crystal; symmetry; method; computed semilocal surface band gap [eV]
In2Se2S; I41md; a search for surface states (r2SCAN+rVV10); 0.00